{"formula": "Ti3GaN2", "sg": "P63/mmc", "case": "at 7.5 GPa", "xc": "DFT-PBEsol", "DOS within ~0.4 eV of EF [states/eV per atom]": 0.457}
{"formula": "AgMgAsO4", "sg": "I-4", "xc": "r²SCAN + spin-orbit coupling", "energy separation of the spin-split valence bands [meV]": 47, "conduction-band spin splitting Δc [meV]": 0.00}